Computed values

| Compound | Space group | Method | FM stabilisation energy against the most favourable competing order [meV per magnetic atom] |
|---|---|---|---|
| Fe3VO6 | Pna2_1 | r2SCAN+U | -192 |
| FeInO3 | R3m | r2SCAN+U | -198 |
| V2O3F | Amm2 | r2SCAN+U | 20 |
| MnTcO3 | R-3 | r2SCAN+U | -174 |
| MnIrAs | Pnma | r2SCAN | 48 |
| Lu2Mn2O5 | Cmcm | r2SCAN+U | -29 |
| Al2V3Mo7O18 | P1 | r2SCAN+U | -166 |
| KY2FeS5 | P3m1 | r2SCAN | -327 |